MnScInBr6 in P312, no. 149 / r2SCAN+U+rVV10 / modulus of rigidity (G) 7.5 GPa / modulus of elasticity in tension 20.0 GPa / Poisson's ratio ν 0.33 / density ρ 4.02 g/cm3 / bulk modulus of elasticity 17.5 GPa / universal anisotropy factor AU 2.7
Cs4CeSm3S8 in R-3m, no. 166 / r2SCAN+rVV10 / energy above the ground-state hull 4 meV per atom / density ρ 4.72 g/cm3 / total magnetic moment without the Sm 4f contribution 1 μB per formula unit
BaFeRhO6 in P312, no. 149, at 600 K / r2SCAN+U / lattice contribution to the thermal conductivity parallel to a 3.5 W/m·K / lattice thermal conductivity along [010] 3.5 W/m·K / lattice thermal conductivity κl in the c direction 1.6 W/m·K
BaCu2F8 in C2, no. 5 / r²SCAN (remark: signs depend on the cell's orientation) / piezo coefficient d34 0.7 pC/N / piezo coefficient d36 -13.1 pC/N
CuMoTeO6 in P2_12_12, no. 18 / r2SCAN+U+rVV10 / number of 5p electrons per tellurium atom in filled states 1.8 / centre of gravity of the occupied Te 5p states with respect to the top of the valence band -4.41 eV / number of 2p electrons per oxygen atom in filled states 4.9 / centre of gravity of the occupied O 2p states with respect to the top of the valence band -3.01 eV
Y3HfRu4 in P4/mmm / r²SCAN / imaginary dielectric function ε2 (interband only) at 3 eV 11 / imaginary dielectric function ε2 (interband only) at 5 eV 11
2H-SnS2 in P-3m1, S vacancy, in the growth that favours it most / r2SCAN+rVV10 with HSE06 band edges (remark: further charges may be stable) / formation energy with the Fermi level at midgap 1.03 eV
LaNiPtGa2(103) surface in P4/nmm, no. 129, NiGa-terminated, with Pt beneath / r²SCAN / isotropic surface stress f (tensile positive) 1.1 N/m